compound	space group	theory	result
Al1 La2 Mg3 Pd2	#8	r2SCAN	elastic stiffness C44 50.6 GPa; elastic stiffness C55 32.5 GPa; elastic stiffness C66 25.1 GPa; elastic stiffness C15 -2.0 GPa; elastic stiffness C25 3.1 GPa; elastic stiffness C35 -1.4 GPa
Ga5 Mn2 Ti4	#10	r2SCAN	elastic stiffness C11 210 GPa; elastic stiffness C12 68.7 GPa; elastic stiffness C13 60.9 GPa; elastic stiffness C22 169 GPa; elastic stiffness C23 74.9 GPa; elastic stiffness C33 193 GPa
Ca5Ag2Sb	I4/mcm	r2SCAN	elastic stiffness C11 62.1 GPa; elastic stiffness C12 20.4 GPa; elastic stiffness C13 27.0 GPa; elastic stiffness C33 40.5 GPa; elastic stiffness C44 22.9 GPa; elastic stiffness C66 18.6 GPa
C₇H₄N₃OTl	#2	r2SCAN+rVV10	elastic stiffness C45 -3.4 GPa; elastic stiffness C46 1.6 GPa; elastic stiffness C56 1.4 GPa
Cu1 Pd4 Ti1	#12	r2SCAN	elastic stiffness C46 -0.1 GPa
Cr2 Fe1 Ga1 N1	#123	r2SCAN	elastic stiffness C11 252 GPa; elastic stiffness C12 50.0 GPa; elastic stiffness C13 71.0 GPa; elastic stiffness C33 293 GPa; elastic stiffness C44 57.9 GPa; elastic stiffness C66 49.8 GPa
Mn1 O6 Sn1 Ti1	#102	r2SCAN+U	elastic stiffness C11 288 GPa; elastic stiffness C12 197 GPa; elastic stiffness C13 156 GPa; elastic stiffness C33 461 GPa; elastic stiffness C44 121 GPa; elastic stiffness C66 223 GPa
Ag1 Au2 Zn3	#65	r2SCAN	elastic stiffness C11 181 GPa; elastic stiffness C12 73.4 GPa; elastic stiffness C13 121 GPa; elastic stiffness C22 170 GPa; elastic stiffness C23 120 GPa; elastic stiffness C33 128 GPa
O1 P2 Ti6	#12	r2SCAN	elastic stiffness C11 254 GPa; elastic stiffness C12 118 GPa; elastic stiffness C13 109 GPa; elastic stiffness C22 270 GPa; elastic stiffness C23 123 GPa; elastic stiffness C33 309 GPa
Mg4In15Ga	P4/mmm	r2SCAN	elastic stiffness C11 58.1 GPa; elastic stiffness C12 38.1 GPa; elastic stiffness C13 39.0 GPa; elastic stiffness C33 58.3 GPa; elastic stiffness C44 9.7 GPa; elastic stiffness C66 9.8 GPa
C₁₃H₁₄Cl₂N₂Zn	#11	r2SCAN+rVV10	elastic stiffness C11 13.0 GPa; elastic stiffness C12 11.5 GPa; elastic stiffness C13 9.6 GPa; elastic stiffness C22 26.7 GPa; elastic stiffness C23 7.8 GPa; elastic stiffness C33 18.6 GPa
Ba3SrRhO6	R-3c	r2SCAN	elastic stiffness C11 148 GPa; elastic stiffness C12 71.7 GPa; elastic stiffness C13 59.4 GPa; elastic stiffness C33 194 GPa; elastic stiffness C44 43.0 GPa; elastic stiffness C14 -2.1 GPa
Ga1 Na3 O8 P2	#2	r2SCAN	elastic stiffness C24 -2.8 GPa; elastic stiffness C25 -2.8 GPa; elastic stiffness C26 0.3 GPa; elastic stiffness C34 1.4 GPa; elastic stiffness C35 11.1 GPa; elastic stiffness C36 0.3 GPa
Fe3 O10 P2	#14	r2SCAN+U	elastic stiffness C44 68.4 GPa; elastic stiffness C55 51.0 GPa; elastic stiffness C66 68.7 GPa; elastic stiffness C15 17.7 GPa; elastic stiffness C25 19.2 GPa; elastic stiffness C35 -3.8 GPa
Y3Mg2Zn2	C2/m	r2SCAN	elastic stiffness C44 22.4 GPa; elastic stiffness C55 18.6 GPa; elastic stiffness C66 36.0 GPa; elastic stiffness C15 -12.5 GPa; elastic stiffness C25 9.3 GPa; elastic stiffness C35 4.6 GPa
In1 Ru5 Sc6	#71	r2SCAN	elastic stiffness C11 216 GPa; elastic stiffness C12 91.1 GPa; elastic stiffness C13 104 GPa; elastic stiffness C22 219 GPa; elastic stiffness C23 94.5 GPa; elastic stiffness C33 219 GPa